Simulation summary

Compound & Space group & Method & Result \\
\hline
Sr$_2$Pd$_5$Cd$_5$ & #187 & PBE & cell volume V (12 atoms) 264.8 Å³ \\
Pd$_5$Te$_6$ & #12 & r2SCAN+rVV10 & unit cell volume 511.9 Å³; number of formula units Z 2; volume per atom 23.27 Å³ \\
Gd$_2$Re$_2$Ni$_{15}$ & #166 & r²SCAN & volume of the unit cell (hexagonal axes, 57 atoms) 723.3 Å³; volume per atom 12.69 Å³ \\
Nb3CN2 & P6322 & AM05 & volume of the unit cell 128.8 Å³; number of formula units Z 2 \\
CsKCoH$_3$ & #147 & r²SCAN & conventional cell volume 1518 Å³; number of formula units Z 12 \\
Ba(VO)$_2$(AsO$_4$)$_2$ & #14 & r2SCAN+U & unit-cell volume (60 atoms) 837.0 Å³ \\
Lu$_2$O$_3$ & #206 & rev-vdW-DF2 & volume of the unit cell 1112 Å³; number of atoms in the cell 80 \\
Co2ZnGe & Fm-3m & r²SCAN & unit cell volume (16 atoms) 184.3 Å³; volume per atom 11.52 Å³ \\